{"formula": "monoclinic HfNbTe4", "sg": "C2/m, monoclinic", "xc": "r2SCAN+rVV10", "field gradient Vzz (Hf) [×10²¹ V/m²]": -14.8, "field gradient's asymmetry (Hf)": 0.29, "quadrupole coupling size (Hf) [MHz]": 1206, "highest NQR line (Hf) [MHz]": 256, "field gradient Vzz (Nb) [×10²¹ V/m²]": -6.57, "field gradient's asymmetry (Nb)": 0.52}
{"formula": "filled skutterudite LaFe4As12", "sg": "Im-3, cubic", "xc": "DFT (r2SCAN)", "field gradient Vzz (La) [×10²¹ V/m²]": 0.00, "field gradient Vzz (Fe) [×10²¹ V/m²]": 2.11, "field gradient's asymmetry (Fe)": 0.00, "field gradient Vzz (As) [×10²¹ V/m²]": -15.3, "field gradient's asymmetry (As)": 0.34, "quadrupole coupling size (As) [MHz]": 115}
{"formula": "tetragonal BaSr2SiO", "sg": "P4/mmm, tetragonal", "xc": "r2SCAN+rVV10", "field gradient Vzz (Ba) [×10²¹ V/m²]": -10.6, "field gradient's asymmetry (Ba)": 0.00, "quadrupole coupling size (Ba) [MHz]": 60.7, "highest NQR line (Ba) [MHz]": 30.3, "field gradient Vzz (Sr) [×10²¹ V/m²]": -9.06, "field gradient's asymmetry (Sr)": 0.03}
{"formula": "NaCd2Zn2P3", "sg": "R-3m", "xc": "DFT (r2SCAN)", "field gradient Vzz (Zn) [×10²¹ V/m²]": 13.7, "field gradient's asymmetry (Zn)": 0.00, "quadrupole coupling size (Zn) [MHz]": 40.3, "highest NQR line (Zn) [MHz]": 12.1}
{"formula": "orthorhombic Sc2ZnAs", "sg": "Amm2, orthorhombic", "xc": "DFT (r2SCAN)", "field gradient Vzz (Zn) [×10²¹ V/m²]": 3.49, "field gradient's asymmetry (Zn)": 0.63, "quadrupole coupling size (Zn) [MHz]": 10.3, "highest NQR line (Zn) [MHz]": 2.90, "field gradient Vzz (As) [×10²¹ V/m²]": -5.24, "field gradient's asymmetry (As)": 0.76}
{"formula": "monoclinic Al2Si2O7", "sg": "C2/c, monoclinic", "xc": "DFT (r2SCAN)", "field gradient Vzz (Al) [×10²¹ V/m²]": -2.60, "field gradient's asymmetry (Al)": 0.40, "quadrupole coupling size (Al) [MHz]": 9.23, "highest NQR line (Al) [MHz]": 2.69, "field gradient Vzz (Si) [×10²¹ V/m²]": -1.98, "field gradient's asymmetry (Si)": 0.47}
{"formula": "hexagonal Zr9Mo4Ni", "sg": "P63/mmc, hexagonal", "xc": "DFT (r2SCAN)", "field gradient Vzz (Ni) [×10²¹ V/m²]": 6.51, "field gradient's asymmetry (Ni)": 0.00, "quadrupole coupling size (Ni) [MHz]": 25.5, "highest NQR line (Ni) [MHz]": 12.8}
{"formula": "monoclinic Rb3CdB5O10", "sg": "P21/c, monoclinic", "xc": "DFT (r2SCAN)", "field gradient Vzz (Cd) [×10²¹ V/m²]": 8.73, "field gradient's asymmetry (Cd)": 0.68}
{"formula": "tetragonal MgNiAs", "sg": "P4/nmm, tetragonal", "xc": "DFT (r2SCAN)", "field gradient Vzz (Mg) [×10²¹ V/m²]": -0.95, "field gradient's asymmetry (Mg)": 0.00, "quadrupole coupling size (Mg) [MHz]": 4.57, "highest NQR line (Mg) [MHz]": 1.37, "field gradient Vzz (Ni) [×10²¹ V/m²]": 2.01, "field gradient's asymmetry (Ni)": 0.00}
{"formula": "tetragonal InSnMoO6", "sg": "P42nm, tetragonal", "xc": "r2SCAN+U", "field gradient Vzz (Mo) [×10²¹ V/m²]": 8.18, "field gradient's asymmetry (Mo)": 0.82, "quadrupole coupling size (Mo) [MHz]": 4.35, "highest NQR line (Mo) [MHz]": 1.18}
{"formula": "cubic Co21Sn2B6", "sg": "Fm-3m, cubic", "xc": "DFT (r2SCAN)", "field gradient Vzz (Sn) [×10²¹ V/m²]": 0.00, "field gradient Vzz (B) [×10²¹ V/m²]": 0.36, "field gradient's asymmetry (B)": 0.00, "quadrupole coupling size (B) [MHz]": 0.353, "highest NQR line (B) [MHz]": 0.176}
{"formula": "monoclinic KCeCl5", "sg": "C2/c, monoclinic", "xc": "r2SCAN+rVV10", "field gradient Vzz (K) [×10²¹ V/m²]": -0.99, "field gradient's asymmetry (K)": 0.62, "quadrupole coupling size (K) [MHz]": 1.45, "highest NQR line (K) [MHz]": 0.770, "field gradient Vzz (Ce) [×10²¹ V/m²]": 17.5, "field gradient's asymmetry (Ce)": 0.33}
{"formula": "tetragonal Ba2PdZn4Ga3", "sg": "P-4m2, tetragonal", "xc": "DFT (r2SCAN)", "field gradient Vzz (Ba) [×10²¹ V/m²]": -2.56, "field gradient's asymmetry (Ba)": 0.80, "quadrupole coupling size (Ba) [MHz]": 14.6, "highest NQR line (Ba) [MHz]": 8.03, "field gradient Vzz (Pd) [×10²¹ V/m²]": 7.70, "field gradient's asymmetry (Pd)": 0.00}
{"formula": "tetragonal BiNiRhO6", "sg": "P42nm, tetragonal", "xc": "r2SCAN+U", "field gradient Vzz (Bi) [×10²¹ V/m²]": 19.4, "field gradient's asymmetry (Bi)": 0.20, "quadrupole coupling size (Bi) [MHz]": 198, "highest NQR line (Bi) [MHz]": 32.9, "field gradient Vzz (Ni) [×10²¹ V/m²]": -1.13, "field gradient's asymmetry (Ni)": 0.34}
{"formula": "tetragonal ordered Zr3In0.75Al0.25", "sg": "P4/mmm, tetragonal", "xc": "DFT (r2SCAN)", "field gradient Vzz (Al) [×10²¹ V/m²]": -0.29, "field gradient's asymmetry (Al)": 0.00, "quadrupole coupling size (Al) [MHz]": 1.02, "highest NQR line (Al) [MHz]": 0.305}
{"formula": "Sc2Zr4In3N3", "sg": "C2/c", "xc": "DFT (r2SCAN)", "field gradient Vzz (Sc) [×10²¹ V/m²]": 1.63, "field gradient's asymmetry (Sc)": 0.02, "quadrupole coupling size (Sc) [MHz]": 8.65, "highest NQR line (Sc) [MHz]": 1.85}
{"formula": "monoclinic Sc6C2ON2", "sg": "C2/m, monoclinic", "xc": "DFT (r2SCAN)", "field gradient Vzz (N) [×10²¹ V/m²]": -0.65, "field gradient's asymmetry (N)": 0.08, "quadrupole coupling size (N) [MHz]": 0.320, "highest NQR line (N) [MHz]": 0.246}
{"formula": "tetragonal SrYMg2", "sg": "P4/mmm, tetragonal", "xc": "DFT (r2SCAN)", "field gradient Vzz (Sr) [×10²¹ V/m²]": 5.12, "field gradient's asymmetry (Sr)": 0.00, "quadrupole coupling size (Sr) [MHz]": 37.8, "highest NQR line (Sr) [MHz]": 6.29, "field gradient Vzz (Y) [×10²¹ V/m²]": -1.95, "field gradient's asymmetry (Y)": 0.00}
{"formula": "monoclinic La6GeSi2Br3", "sg": "C2/m, monoclinic", "xc": "r2SCAN+rVV10", "field gradient Vzz (Ge) [×10²¹ V/m²]": 2.74, "field gradient's asymmetry (Ge)": 0.02, "quadrupole coupling size (Ge) [MHz]": 13.0, "highest NQR line (Ge) [MHz]": 2.16, "field gradient Vzz (Si) [×10²¹ V/m²]": 0.97, "field gradient's asymmetry (Si)": 0.01}
{"formula": "triclinic C14H12ClNO2", "sg": "P-1, triclinic", "xc": "r2SCAN+rVV10", "field gradient Vzz (N) [×10²¹ V/m²]": -8.07, "field gradient's asymmetry (N)": 0.48, "quadrupole coupling size (N) [MHz]": 3.99, "highest NQR line (N) [MHz]": 3.47, "field gradient Vzz (Cl) [×10²¹ V/m²]": 34.5, "field gradient's asymmetry (Cl)": 0.11}
{"formula": "CuNpCl6", "sg": "C2/m", "xc": "r2SCAN+U+rVV10", "field gradient Vzz (Cu) [×10²¹ V/m²]": -14.4, "field gradient's asymmetry (Cu)": 0.05, "quadrupole coupling size (Cu) [MHz]": 76.5, "highest NQR line (Cu) [MHz]": 38.3}
{"formula": "monoclinic Ni8Pt2Ge", "sg": "C2/m, monoclinic", "xc": "DFT (r2SCAN)", "field gradient Vzz (Ge) [×10²¹ V/m²]": -1.19, "field gradient's asymmetry (Ge)": 0.11, "quadrupole coupling size (Ge) [MHz]": 5.65, "highest NQR line (Ge) [MHz]": 0.940}
{"formula": "cubic ordered Mg0.25Zn0.75Se", "sg": "P-43m, cubic", "xc": "DFT (r2SCAN)", "field gradient Vzz (Mg) [×10²¹ V/m²]": 0.00, "field gradient Vzz (Zn) [×10²¹ V/m²]": -0.80, "field gradient's asymmetry (Zn)": 0.00, "quadrupole coupling size (Zn) [MHz]": 2.35, "highest NQR line (Zn) [MHz]": 0.705, "field gradient Vzz (Se) [×10²¹ V/m²]": -9.80}
{"formula": "Na6MnSe4", "sg": "P63mc", "xc": "r2SCAN+rVV10", "field gradient Vzz (Mn) [×10²¹ V/m²]": 0.29, "field gradient's asymmetry (Mn)": 0.01, "quadrupole coupling size (Mn) [MHz]": 2.32, "highest NQR line (Mn) [MHz]": 0.696}